crystal	space group	method	enthalpy of formation [eV atom⁻¹]
C9H7NO4	P21	r2SCAN+rVV10	-0.23